Computed values

Task: estimate the DFT-r2SCAN result for ThRh$_2$In (#194).
Answer: unit cell volume (Z = 2) 162.6 Å³ and volume per atom 20.32 Å³